{"formula": "VLiK2O4", "sg": "C2/m", "xc": "r²SCAN", "mean Bader basin volume (K) [Å³]": 19.3, "mean Bader basin volume (Li) [Å³]": 3.1, "mean Bader basin volume (V) [Å³]": 7.5, "mean Bader basin volume (O) [Å³]": 17.8}
{"formula": "Sn3Rh9Y3P2", "sg": "P-62m", "xc": "r²SCAN", "mean Bader basin volume (Y) [Å³]": 13.9, "mean Bader basin volume (Rh) [Å³]": 18.3, "mean Bader basin volume (Sn) [Å³]": 17.3, "mean Bader basin volume (P) [Å³]": 13.7}
{"formula": "YCaLiS3", "sg": "C2/m", "xc": "r²SCAN", "mean Bader basin volume (Li) [Å³]": 3.7, "mean Bader basin volume (Ca) [Å³]": 13.9, "mean Bader basin volume (Y) [Å³]": 14.1, "mean Bader basin volume (S) [Å³]": 31.9}
{"formula": "(O2)PtF6", "sg": "R-3", "xc": "r²SCAN+rVV10", "mean Bader basin volume (Pt) [Å³]": 10.8, "mean Bader basin volume (O) [Å³]": 11.9, "mean Bader basin volume (F) [Å³]": 14.2}
{"formula": "Am2PN4", "sg": "Pnma", "xc": "r²SCAN", "mean Bader basin volume (Am) [Å³]": 16.8, "mean Bader basin volume (P) [Å³]": 3.2, "mean Bader basin volume (N) [Å³]": 12.8}
{"formula": "ZnPdNb", "sg": "Cmcm", "xc": "r²SCAN", "mean Bader basin volume (Nb) [Å³]": 15.3, "mean Bader basin volume (Pd) [Å³]": 18.1, "mean Bader basin volume (Zn) [Å³]": 12.6}
{"formula": "Na3HBrCl", "sg": "P21/m", "xc": "r²SCAN+rVV10", "mean Bader basin volume (Na) [Å³]": 10.0, "mean Bader basin volume (H) [Å³]": 17.8, "mean Bader basin volume (Br) [Å³]": 45.4, "mean Bader basin volume (Cl) [Å³]": 36.8}
{"formula": "Cs3TeO4Cl", "sg": "P-43m", "xc": "r²SCAN+rVV10", "mean Bader basin volume (Cs) [Å³]": 39.0, "mean Bader basin volume (Te) [Å³]": 14.4, "mean Bader basin volume (Cl) [Å³]": 31.0, "mean Bader basin volume (O) [Å³]": 22.5}
{"formula": "C9H12ClN3O3Zn", "sg": "P-1", "xc": "r²SCAN+rVV10", "mean Bader basin volume (N) [Å³]": 14.0, "mean Bader basin volume (H) [Å³]": 5.2, "mean Bader basin volume (Zn) [Å³]": 10.6, "mean Bader basin volume (C) [Å³]": 9.5, "mean Bader basin volume (O) [Å³]": 15.0, "mean Bader basin volume (Cl) [Å³]": 32.3}
{"formula": "Y4SbAs2Te", "sg": "P2/m", "xc": "r²SCAN+rVV10", "mean Bader basin volume (Y) [Å³]": 16.2, "mean Bader basin volume (Sb) [Å³]": 40.6, "mean Bader basin volume (As) [Å³]": 34.5, "mean Bader basin volume (Te) [Å³]": 39.5}
{"formula": "PtRhY2", "sg": "P4/mmm", "xc": "r²SCAN", "mean Bader basin volume (Y) [Å³]": 14.4, "mean Bader basin volume (Rh) [Å³]": 25.8, "mean Bader basin volume (Pt) [Å³]": 27.4}
{"formula": "GaAg3Sc4", "sg": "R-3m", "xc": "r²SCAN", "mean Bader basin volume (Sc) [Å³]": 12.1, "mean Bader basin volume (Ag) [Å³]": 27.2, "mean Bader basin volume (Ga) [Å³]": 27.3}
{"formula": "CaAlPaO5", "sg": "C2/c", "xc": "r²SCAN", "mean Bader basin volume (Ca) [Å³]": 13.2, "mean Bader basin volume (Al) [Å³]": 3.6, "mean Bader basin volume (Pa) [Å³]": 15.5, "mean Bader basin volume (O) [Å³]": 16.6}
{"formula": "Ba2BiPtO6", "sg": "Fm-3m", "xc": "r²SCAN", "mean Bader basin volume (Ba) [Å³]": 22.8, "mean Bader basin volume (Bi) [Å³]": 14.1, "mean Bader basin volume (Pt) [Å³]": 12.1, "mean Bader basin volume (O) [Å³]": 13.0}
{"formula": "Ni21Ge2B6", "sg": "Fm-3m", "xc": "r²SCAN", "mean Bader basin volume (Ni) [Å³]": 10.0, "mean Bader basin volume (Ge) [Å³]": 13.3, "mean Bader basin volume (B) [Å³]": 7.1}
{"formula": "Na2LiBiCl6", "sg": "R3", "xc": "r²SCAN+rVV10", "mean Bader basin volume (Na) [Å³]": 9.2, "mean Bader basin volume (Li) [Å³]": 3.9, "mean Bader basin volume (Bi) [Å³]": 20.3, "mean Bader basin volume (Cl) [Å³]": 33.5}
{"formula": "C9H16B10O", "sg": "P-1", "xc": "r²SCAN+rVV10", "mean Bader basin volume (C) [Å³]": 10.0, "mean Bader basin volume (H) [Å³]": 9.4, "mean Bader basin volume (B) [Å³]": 5.9, "mean Bader basin volume (O) [Å³]": 15.3}
{"formula": "Sn3Sc7", "sg": "Immm", "xc": "r²SCAN", "mean Bader basin volume (Sc) [Å³]": 15.7, "mean Bader basin volume (Sn) [Å³]": 39.4}
{"formula": "MnPbKCl6", "sg": "C2/c", "xc": "r²SCAN+U+rVV10", "mean Bader basin volume (K) [Å³]": 21.5, "mean Bader basin volume (Pb) [Å³]": 25.5, "mean Bader basin volume (Mn) [Å³]": 9.6, "mean Bader basin volume (Cl) [Å³]": 33.4}
{"formula": "InBF4", "sg": "Pmn21", "xc": "r²SCAN", "mean Bader basin volume (In) [Å³]": 31.4, "mean Bader basin volume (B) [Å³]": 1.0, "mean Bader basin volume (F) [Å³]": 16.5}
{"formula": "C10H18N8S2", "sg": "C2/c", "xc": "r²SCAN+rVV10", "mean Bader basin volume (C) [Å³]": 8.3, "mean Bader basin volume (H) [Å³]": 6.4, "mean Bader basin volume (N) [Å³]": 13.0, "mean Bader basin volume (S) [Å³]": 26.3}
{"formula": "RuCs2O2F4", "sg": "C2/m", "xc": "r²SCAN", "mean Bader basin volume (Cs) [Å³]": 33.0, "mean Bader basin volume (Ru) [Å³]": 9.4, "mean Bader basin volume (O) [Å³]": 16.0, "mean Bader basin volume (F) [Å³]": 15.1}
{"formula": "C10H10Cl2N2O8", "sg": "P21/c", "xc": "r²SCAN+rVV10", "mean Bader basin volume (C) [Å³]": 10.4, "mean Bader basin volume (H) [Å³]": 4.6, "mean Bader basin volume (O) [Å³]": 16.1, "mean Bader basin volume (N) [Å³]": 13.4, "mean Bader basin volume (Cl) [Å³]": 5.3}
{"formula": "CsBSe2", "sg": "C2/c", "xc": "r²SCAN+rVV10", "mean Bader basin volume (Cs) [Å³]": 37.7, "mean Bader basin volume (B) [Å³]": 6.9, "mean Bader basin volume (Se) [Å³]": 34.8}